Calculated properties

Q: What does r2SCAN+rVV10 with HSE06 band edges give for LiTl(100)/trigonal GeO2(10-11) (remark: this method failed a lab check: a barrier's change between two metals on one substrate)?
A: The Ec − EF at the interface is 0.22 eV and the EF − Ev at the interface is 5.21 eV.

Task: estimate the r2SCAN with HSE06 band edges result for an Ag contact on InP(110) (remark: this method failed a lab check: a barrier's change between two contacts on one III–V crystal; this method failed a lab check: a barrier's change between two nitrides or other such compounds on Si or Ge).
Answer: Ec − EF at the interface 0.510 eV and EF − Ev at the interface 0.826 eV
In the lab, Ag on InP shows a Schottky barrier for electrons of 0.54 eV (300 K, n-type; average where reported values spread) and a Schottky barrier for holes of 0.79 eV ((100) face, 300 K, p-type, chemically etched surface, I-V).

Task: estimate the r2SCAN+rVV10 with HSE06 band edges result for cubic TaN(100)/NaF(100) (remark: this method failed a lab check: a barrier's change between two metals on one substrate).
Answer: Ec − EF at the interface 0.661 eV and EF − Ev at the interface 8.18 eV

Q: What does r2SCAN+rVV10 with HSE06 band edges give for Au(111)/Ge(111), fit 3 (remark: this method failed a lab check: a barrier's change between two metals on one substrate)?
A: The Ec − EF at the interface is 0.774 eV and the EF − Ev at the interface is -0.103 eV.
Measurements on Au on Ge find a Schottky barrier for electrons of 0.59 eV (300 K, n-type, highest reported value) and a Schottky barrier for holes of 0.07 eV (interface Fermi level above valence band maximum).

Q: What does r2SCAN with hybrid band edges give for a-Tb0.6Hf0.4O1.7 on a GaN substrate (remark: a learned potential made the glass; this method failed a lab check: barrier for electrons; 4f levels left out)?
A: The conduction-band offset ΔEc (Tb0.6Hf0.4O1.7 relative to GaN) is 1.519 eV.

Task: estimate the r2SCAN with HSE06 band edges result for a Ba contact on CdZnTe2(110) (remark: this method failed a lab check: a barrier's change between two contacts on one III–V crystal; this method failed a lab check: a barrier's change between two nitrides or other such compounds on Si or Ge).
Answer: Ec − EF at the interface 0.42 eV and EF − Ev at the interface 1.06 eV

Q: What does r2SCAN+rVV10 with HSE06 band edges give for 1L-PtTe2 in contact with VSe2 (remark: this method failed a lab check: a barrier's change between two contacts, against spectra)?
A: The Ec − EF at the interface is 0.812 eV and the EF − Ev at the interface is -0.161 eV.

Task: estimate the r2SCAN+rVV10 with HSE06 band edges result for YRh2(111)/CaMg2N2(0001) (remark: this method failed a lab check: a barrier's change between two metals on one substrate).
Answer: Ec − EF at the interface 1.71 eV and EF − Ev at the interface 1.60 eV

Task: estimate the r2SCAN with HSE06 band edges result for a Ni2B contact on β-Ga2O3(001) (remark: this method failed its lab check).
Answer: Ec − EF at the interface 0.64 eV and EF − Ev at the interface 3.55 eV

Q: What does r2SCAN with HSE06 band edges give for TiPdGe on O-terminated diamond(111) (remark: this method failed its lab check)?
A: The Ec − EF at the interface is 3.09 eV and the EF − Ev at the interface is 2.21 eV.

Task: estimate the r2SCAN with HSE06 band edges result for a Rh2Si contact on GaAs(001) (remark: this method failed a lab check: a barrier's change between two contacts on one III–V crystal; this method failed a lab check: a barrier's change between two nitrides or other such compounds on Si or Ge).
Answer: Ec − EF at the interface 0.77 eV and EF − Ev at the interface 0.46 eV

Q: What does r2SCAN+rVV10 with HSE06 band edges give for the Zn(0001)/Ga2O3(100) (β-gallia structure) interface?
A: The Ec − EF at the interface is 0.38 eV.

Q: What does r2SCAN with hybrid band edges give for amorphous Sr0.7Al0.3O1.15 on GaN (remark: a learned potential made the glass; this method failed a lab check: barrier for electrons)?
A: The conduction-band offset ΔEc (Sr0.7Al0.3O1.15 relative to GaN) is 1.502 eV.

Task: estimate the r2SCAN with HSE06 band edges result for a VIr contact on ZnO(000-1) (remark: this method failed its lab check).
Answer: Ec − EF at the interface 0.18 eV and EF − Ev at the interface 2.32 eV

Q: What does r2SCAN with HSE06 band edges give for a LaH2 contact on β-Ga2O3(100) (remark: this method failed its lab check)?
A: The Ec − EF at the interface is -0.01 eV and the EF − Ev at the interface is 4.19 eV.

Q: What does r2SCAN+rVV10 with HSE06 band edges give for MoSi2(001)/ZrGeO4(001) (remark: this method failed a lab check: a barrier's change between two metals on one substrate)?
A: The Ec − EF at the interface is 1.67 eV and the EF − Ev at the interface is 4.16 eV.

Task: estimate the r2SCAN+rVV10 with HSE06 band edges result for the Pd(001)/SrF2(111) (fluorite structure) interface.
Answer: Ec − EF at the interface 4.11 eV

Q: What does r2SCAN with HSE06 band edges give for Tl on In2AsP(110) (remark: this method failed a lab check: a barrier's change between two contacts on one III–V crystal; this method failed a lab check: a barrier's change between two nitrides or other such compounds on Si or Ge)?
A: The Ec − EF at the interface is 0.0507 eV and the EF − Ev at the interface is 0.700 eV.

Task: estimate the r2SCAN+rVV10 with HSE06 band edges result for Al(100)/ZnGa2S4(100) (remark: this method failed a lab check: a barrier's change between two metals on one substrate).
Answer: Ec − EF at the interface 1.40 eV and EF − Ev at the interface 2.17 eV

Q: What does r2SCAN with HSE06 band edges give for a Pt3Sn contact on 4H-SiC(000-1) (remark: this method failed its lab check)?
A: The Ec − EF at the interface is 0.92 eV and the EF − Ev at the interface is 2.22 eV.

Task: estimate the r2SCAN+rVV10 with HSE06 band edges result for the Mg(0001)/YTaO4(010) (M′-fergusonite structure) interface.
Answer: Ec − EF at the interface 0.55 eV

Task: estimate the r2SCAN with HSE06 band edges result for a MoSi2 contact on Si(110), with As segregation (remark: this method failed its lab check).
Answer: Ec − EF at the interface 0.32 eV and EF − Ev at the interface 0.80 eV

Task: estimate the r2SCAN+rVV10 with HSE06 band edges result for the Pb(111)/ZrSiO4(101) (zircon structure) interface.
Answer: Ec − EF at the interface 2.66 eV

Task: estimate the r2SCAN with HSE06 band edges result for a ZrNi3 contact on Ge(001) (remark: this method failed its lab check).
Answer: Ec − EF at the interface 0.40 eV and EF − Ev at the interface 0.26 eV

Task: estimate the r2SCAN+rVV10 with HSE06 band edges result for LaPd3(110)/La2O2Te(103) (remark: this method failed a lab check: a barrier's change between two metals on one substrate).
Answer: Ec − EF at the interface 1.34 eV and EF − Ev at the interface 1.28 eV

Task: estimate the r2SCAN+rVV10 with HSE06 band edges result for Li(110) on SiC(11−20) (4H structure).
Answer: Ec − EF at the interface 1.55 eV

Task: estimate the r2SCAN with HSE06 band edges result for a Ti2Pd contact on 6H-SiC(000-1) (remark: this method failed its lab check).
Answer: Ec − EF at the interface 0.60 eV and EF − Ev at the interface 2.31 eV

Q: What does r2SCAN with HSE06 band edges give for a Zr3Au contact on 6H-SiC(000-1) (remark: this method failed its lab check)?
A: The Ec − EF at the interface is 0.96 eV and the EF − Ev at the interface is 1.95 eV.

Q: What does r2SCAN with HSE06 band edges give for a TaCr2 contact on ZnTe(001) (remark: this method failed its lab check)?
A: The Ec − EF at the interface is 1.33 eV and the EF − Ev at the interface is 0.63 eV.

Task: estimate the r2SCAN+rVV10 with HSE06 band edges result for Sb2Te(0001)/SrCuAs(11-20) (remark: this method failed a lab check: a barrier's change between two metals on one substrate).
Answer: Ec − EF at the interface 0.476 eV and EF − Ev at the interface 0.0481 eV

Q: What does r2SCAN with HSE06 band edges give for a TaSi2 contact on InAlAs2(001) (remark: this method failed a lab check: a barrier's change between two contacts on one III–V crystal; this method failed a lab check: a barrier's change between two nitrides or other such compounds on Si or Ge)?
A: The Ec − EF at the interface is 0.41 eV and the EF − Ev at the interface is 0.95 eV.

Task: estimate the r2SCAN with HSE06 band edges result for a Pt3Zn contact on SiGe(001) (remark: this method failed its lab check).
Answer: Ec − EF at the interface 0.76 eV and EF − Ev at the interface 0.27 eV